Compound  Space group  Method  Unit-cell volume [Å³]  Number of formula units Z
Be2CdZn3Te6  #156  optPBE-vdW  343.7  1